Simulation summary

rhombohedral Ba3Mg3Sb2AsH3 (R3) by LAK → unit-cell volume (hexagonal axes) 923.0 Å³, number of formula units Z 3
hexagonal CuZr5Te4 (P-6m2) by r2SCAN+rVV10 → unit-cell volume 230.3 Å³, number of atoms in the cell 10, volume per atom 23.03 Å³
orthorhombic In3Te2S (Imm2) by r2SCAN → unit-cell volume 346.1 Å³, number of formula units Z 2
monoclinic Ag2CrInO4 (C2/m) by PET-OMat-S (machine-learned potential) (remark: not the ground state) → unit-cell volume 223.4 Å³, number of atoms in the cell 16, volume per atom 13.96 Å³
rhombohedral CrTa2NbN4 (R3m) by MACE-MPA-0 (machine-learned potential) → unit-cell volume (hexagonal axes, 24 atoms) 247.7 Å³
tetragonal Bi2CoAlO6 (P4/mmm) by PBE → unit-cell volume (Z = 1) 109.6 Å³
Nb5Sn (C2/m) by r2SCAN → unit-cell volume (12 atoms) 222.5 Å³, volume per atom 18.54 Å³
monoclinic Ga4N2PAs (Pm) by MACE-MPA-0 (machine-learned potential) → unit-cell volume (Z = 1) 133.5 Å³